## Gd₃MgAlS₇ (P6₃)
HSE06 hybrid DFT results
calculated E_g^dir: 3.82 eV

## CsSbH₂Br₈ (P-1)
HSE06 hybrid DFT results
calculated E_g^dir: 2.00 eV
calculated band gap including spin-orbit coupling: 1.97 eV
calculated lowest direct energy gap with spin–orbit effects: 1.97 eV

## Sr₂SiTe₂S₂ (P2₁/m)
r²SCAN+rVV10 results
calculated E_g^dir: 1.72 eV
calculated band gap including spin-orbit coupling: 1.24 eV

## RbInTe₂ (I4/mcm)
HSE06 hybrid DFT results
calculated E_g^dir: 2.24 eV
calculated band gap including spin-orbit coupling: 1.68 eV
density: 5.01 g/cm3
energy above the convex hull of competing phases: -53 meV/atom

## BaLa2TeO7 (P21/c)
HSE06 hybrid DFT results
calculated E_g^dir: 5.08 eV
calculated band gap including spin-orbit coupling: 4.97 eV
calculated lowest direct energy gap with spin–orbit effects: 5.06 eV

## Fr₂KMo₃F₁₂ (R-3m)
HSE06 hybrid DFT results
calculated E_g^dir: 3.29 eV

## Mg₂ZnCrN₄ (I-42m)
HSE06 hybrid DFT results
calculated E_g^dir: 2.83 eV
calculated band gap including spin-orbit coupling: 1.90 eV

## C₃H₆BiI₂NS₂ (C2/c)
HSE06 hybrid DFT results
calculated E_g^dir: 3.44 eV
calculated band gap including spin-orbit coupling: 2.53 eV
calculated lowest direct energy gap with spin–orbit effects: 2.58 eV